Formula; Space group; Method; Result
ZrCu₅ intermetallic; #216; DFT (r2SCAN); "imaginary part of the interband dielectric function at 3 eV 11; imaginary part of the interband dielectric function at 5 eV 9.3"
rubidium silver cerium bromide Rb₃Ag₂CeBr₉; #12; hybrid DFT (HSE06); calculated VBM–CBM gap 0.00 eV
Rb3Cu2PdCl9; P-3m1; DFT (r2SCAN); "local magnetic moment on Cu 0.25 μB; local magnetic moment on Pd -0.48 μB"
Ti4VH10; I4/m; DFT (r2SCAN); "spontaneous magnetization 0.29 T; Fermi-level spin polarization 25 %"